formula	symmetry	case	method	remark	result
Ti3Nb2Ge3	P63/mcm	-	PBEsol+DMFT at 600 K with a fixed double counting, paramagnetic	-	calculated paramagnetic-phase band gap from dynamical mean-field theory 0.0 eV; DMFT mass enhancement 1/Z 1.21; coefficient of the T-linear electronic heat capacity per formula unit in DMFT 19.4 mJ/(mol K²); max. local √⟨m_z²⟩ (DMFT) 1.72 Bohr magnetons; largest screened local moment along one axis from paramagnetic DMFT 0.19 Bohr magnetons
orthorhombic MgNi2Bi4	Cmcm	-	r²SCAN+rVV10	-	Ni–Ni nearest-neighbor distance 2.51 angstrom; minimum Mg–Ni interatomic distance 2.55 angstrom; minimum Ni–Bi interatomic distance 2.69 angstrom
Mo2C(010)/Na3Sb(10-10) junction	-	-	r²SCAN+rVV10	this method failed a lab check: work of separation	W_sep 1.32 J m-2
Ca2MgAuN	P4/mmm	-	r2SCAN meta-GGA	-	ρλ along the worst axis 23.4 ×10⁻¹⁶ Ω m²
Cu2HfSe3	P-1	I substituting for Se (next to 3 Cu and 3 Hf), 1 in 12	r2SCAN meta-GGA	-	ΔE_sub 1.79 eV
Cd2B2O5	P-1	-	r2SCAN meta-GGA	-	elastic constant C45 -11.7 GPa; elastic constant C46 8.2 GPa; elastic constant C56 -5.5 GPa
tetragonal Ti3Cu4	I4/mmm	-	r2SCAN meta-GGA	-	ρ 6.89 g cm⁻³; decomposition energy ΔE_d (compound minus competing phases) -3 meV/atom; atomisation energy per atom 4.37 eV per atom; total density of states (TDOS) at E_F 0.35 per eV per atom
Sc6P2SeS3	C2/m	-	r2SCAN meta-GGA	-	reflectance trough wavelength 590 nm; minimum reflectance of the dip 14 %